Calculated properties

Boltzmann equation in r²SCAN+U run on RbCrV2O7 [P2/c] (remark: without scattering by spins) finished: ratio of the best direction's lattice thermal conductivity to the worst's at 300 K by the Boltzmann equation in r2SCAN+U = 4.01, lattice thermal conductivity in its worst direction at 300 K by the Boltzmann equation in r2SCAN+U = 1.40 W/(m K), mean lattice thermal conductivity in r2SCAN+U at 300 K = 3.90 W/(m K)